Computed values

Task: estimate the r2SCAN with HSE06 band edges result for the Li self-interstitial (Li_{i}) in LiCsCN2 in P2/c (in the growth that favours it most).
Answer: defect formation energy of the +1 charge state for EF at the valence band edge -0.87 eV

Task: estimate the r2SCAN+rVV10 result for Cu2GeTe3 in Imm2.
Answer: interband ε2 at 3 eV 9.8 and interband ε2 at 5 eV 8.3

Q: What does r2SCAN give for WNbCN in P3m1?
A: The density of states N(E) averaged over approximately EF ± 0.2 eV is 0.432 states/eV per atom.

Task: estimate the MS-PBEl result for HfWS2Te2 in P3m1 (remark: doubtful: it includes the strain energy of another functional's geometry).
Answer: ΔEf -0.58 eV/atom